orthorhombic KBCN (space group Ima2, no. 46) | r2SCAN+rVV10 | conventional cell volume: 573.4 Å³ | number of formula units Z: 8 | volume per atom: 17.92 Å³
hexagonal CdZnS₂ (space group P6₃mc, no. 186) | PBE | conventional cell volume (8 atoms): 184.4 Å³ | volume per atom: 23.05 Å³
monoclinic MgZn(SeO₃)₂ (space group P2₁/c, no. 14) | r²SCAN | conventional cell volume (20 atoms): 228.0 Å³
hexagonal iron disilicide (space group P6/mmm, no. 191) | LDA | conventional cell volume: 37.12 Å³ | number of atoms in the cell: 3
post-perovskite MgGeO3 (space group Cmcm) | r²SCAN | conventional cell volume: 181.8 Å³ | number of atoms in the cell: 20
MgTe2 (space group P63/mmc) | r²SCAN | conventional cell volume: 197.7 Å³ | number of atoms in the cell: 6 | volume per atom: 32.95 Å³
tetragonal PbZrS₃ (space group P4mm, no. 99) | MACE-MPA-0 (machine-learned potential) | conventional cell volume (5 atoms): 134.5 Å³ | volume per atom: 26.89 Å³
alpha-quartz germanium oxide | rigid-ion Morse (force field) | conventional cell volume: 149.6 Å³ | number of formula units Z: 3